{"compound": "SrGaAsO", "space_group": "P63mc", "method": "DFT-r2SCAN", "shallow-donor binding energy in the hydrogenic effective-mass approximation [meV]": 16.85, "orbit radius of a donor electron in the hydrogenic model [Å]": 33.3, "effective static dielectric constant seen by a point charge": 12.2}
{"compound": "NaLuO2", "space_group": "C2/c, #15", "method": "DFT-r2SCAN", "shallow-donor binding energy in the hydrogenic effective-mass approximation [meV]": 37.25, "orbit radius of a donor electron in the hydrogenic model [Å]": 13.4, "effective static dielectric constant seen by a point charge": 14.3}